We ran DFT (r2SCAN) on Fe2RhIr6 (P-1) and found that its formation energy relative to the convex hull is 63 meV/atom, its E_coh is 6.44 eV per atom, its density of states at the Fermi level is 0.91 per eV per atom, its Sommerfeld parameter γ from the bare DOS at E_F is 19.26 mJ/(mol K²), its volumetric mass density is 18.36 g/cm3 and its ΔH_f (incl. SOC) is -0.058 eV per atom.
When hexagonal Zr₃Se₄ (No. 176) is calculated with r2SCAN+rVV10, the formation energy relative to the convex hull is 41 meV/atom, the E_coh is 5.67 eV per atom, the density of states at the Fermi level is 0.22 per eV per atom, the Sommerfeld parameter γ from the bare DOS at E_F is 3.64 mJ/(mol K²) and the volumetric mass density is 5.57 g/cm3.
When orthorhombic BaPdIn₂ (No. 63) is calculated with DFT (r2SCAN), the formation energy relative to the convex hull is 0.0 meV/atom, the E_coh is 3.42 eV per atom, the density of states at the Fermi level is 0.43 per eV per atom, the Sommerfeld parameter γ from the bare DOS at E_F is 4.04 mJ/(mol K²) and the volumetric mass density is 7.19 g/cm3.
We ran DFT (r2SCAN) on TaNbIrPt (Pmmm) and found that its formation energy relative to the convex hull is 4 meV/atom, its E_coh is 7.47 eV per atom, its density of states at the Fermi level is 0.64 per eV per atom, its Sommerfeld parameter γ from the bare DOS at E_F is 6.00 mJ/(mol K²), its volumetric mass density is 17.21 g/cm3 and its ΔH_f (incl. SOC) is -0.676 eV per atom.
When CoNi3 (P63/mmc) is calculated with DFT (r2SCAN), the formation energy relative to the convex hull is 37 meV/atom, the E_coh is 4.65 eV per atom, the density of states at the Fermi level is 1.29 per eV per atom, the Sommerfeld parameter γ from the bare DOS at E_F is 12.12 mJ/(mol K²) and the volumetric mass density is 9.21 g/cm3.
When Ag4Sb3S8 (R-3m) is calculated with DFT (r2SCAN), the formation energy relative to the convex hull is 106 meV/atom, the E_coh is 2.97 eV per atom, the density of states at the Fermi level is 0.74 per eV per atom, the Sommerfeld parameter γ from the bare DOS at E_F is 25.9 mJ/(mol K²), the volumetric mass density is 5.17 g/cm3 and the ΔH_f (incl. SOC) is -0.114 eV per atom.
We ran DFT (r2SCAN) on tetragonal La₄Au₂N (No. 139) and found that its formation energy relative to the convex hull is 56 meV/atom, its E_coh is 4.84 eV per atom, its density of states at the Fermi level is 0.79 per eV per atom, its Sommerfeld parameter γ from the bare DOS at E_F is 13.02 mJ/(mol K²), its volumetric mass density is 8.30 g/cm3 and its ΔH_f (incl. SOC) is -0.956 eV per atom.
We ran DFT (r2SCAN) on Hf3Cu4Si4 (Immm) and found that its formation energy relative to the convex hull is 14 meV/atom, its E_coh is 5.37 eV per atom, its density of states at the Fermi level is 0.26 per eV per atom, its Sommerfeld parameter γ from the bare DOS at E_F is 6.8 mJ/(mol K²), its volumetric mass density is 9.19 g/cm3 and its ΔH_f (incl. SOC) is -0.522 eV per atom.
When cubic ScRhZnGa (No. 216) is calculated with DFT (r2SCAN), the formation energy relative to the convex hull is 104 meV/atom, the E_coh is 4.12 eV per atom, the density of states at the Fermi level is 0.33 per eV per atom, the Sommerfeld parameter γ from the bare DOS at E_F is 3.12 mJ/(mol K²) and the volumetric mass density is 7.76 g/cm3.
We ran DFT (r2SCAN) on hexagonal Tb₃Mn₂C₆ (No. 176) and found that its formation energy relative to the convex hull is 13 meV/atom, its density of states at the Fermi level is 0.19 per eV per atom, its Sommerfeld parameter γ from the bare DOS at E_F is 5.0 mJ/(mol K²), its volumetric mass density is 7.68 g/cm3 and its net non-4f magnetic moment is 2.91 μB per formula unit.
We ran DFT (r2SCAN) on tetragonal HfZr₂Zn₂ (No. 127) and found that its formation energy relative to the convex hull is 75 meV/atom, its E_coh is 4.32 eV per atom, its density of states at the Fermi level is 1.23 per eV per atom, its Sommerfeld parameter γ from the bare DOS at E_F is 14.45 mJ/(mol K²), its volumetric mass density is 8.36 g/cm3 and its ΔH_f (incl. SOC) is -0.186 eV per atom.
We ran DFT (r2SCAN) on tetragonal CoNiZn₆ (No. 139) and found that its formation energy relative to the convex hull is 82 meV/atom, its E_coh is 2.34 eV per atom, its density of states at the Fermi level is 0.29 per eV per atom, its Sommerfeld parameter γ from the bare DOS at E_F is 5.44 mJ/(mol K²) and its volumetric mass density is 8.21 g/cm3.
We ran DFT (r2SCAN) on Mn2NiZn9 (P-1) and found that its formation energy relative to the convex hull is 70 meV/atom, its E_coh is 2.10 eV per atom, its density of states at the Fermi level is 0.31 per eV per atom, its Sommerfeld parameter γ from the bare DOS at E_F is 8.6 mJ/(mol K²) and its volumetric mass density is 7.69 g/cm3.
We ran DFT (r2SCAN) on tetragonal AgNi₂VS₄ (No. 111) and found that its formation energy relative to the convex hull is 27 meV/atom, its E_coh is 4.22 eV per atom, its density of states at the Fermi level is 0.40 per eV per atom, its Sommerfeld parameter γ from the bare DOS at E_F is 7.52 mJ/(mol K²) and its volumetric mass density is 4.05 g/cm3.
When monoclinic Co₄AsP₃ (No. 6) is calculated with DFT (r2SCAN), the formation energy relative to the convex hull is 43 meV/atom, the E_coh is 4.40 eV per atom, the density of states at the Fermi level is 0.30 per eV per atom, the Sommerfeld parameter γ from the bare DOS at E_F is 5.76 mJ/(mol K²) and the volumetric mass density is 7.10 g/cm3.
We ran DFT (r2SCAN) on orthorhombic Ni₅RhGa₂ (No. 55) and found that its formation energy relative to the convex hull is 47 meV/atom, its E_coh is 4.57 eV per atom, its density of states at the Fermi level is 0.59 per eV per atom, its Sommerfeld parameter γ from the bare DOS at E_F is 11.04 mJ/(mol K²) and its volumetric mass density is 9.56 g/cm3.